DFT results

| Formula | Space group | Method | Result |
|---|---|---|---|
| BaCu2Ga | P63/mmc, No. 194 | DFT-r2SCAN | Fermi-level DOS projected onto Ba 5d orbitals (per eV per Ba atom) 0.67; Fermi-level DOS projected onto Cu 3d orbitals (per eV per Cu atom) 0.13; Fermi-level DOS projected onto Ga 4s orbitals (per eV per Ga atom) 0.039; Fermi-level DOS projected onto Ga 4p orbitals (per eV per Ga atom) 0.70 |
| LaAu2Si2 | I4/mmm | HISS+SOC | D(E) averaged from about 0.2 eV below to about 0.2 eV above EF 0.198 states/eV per atom |